DFT results

formula, space group, theory, result
AlBeAsTe, Pca21, HSE06, unit cell volume 362.2 Å³; number of formula units Z 4
Ba4Zn6TlSiSn8, I-42m, PBEsol, conventional cell volume (40 atoms) 1028 Å³; volume per atom 25.69 Å³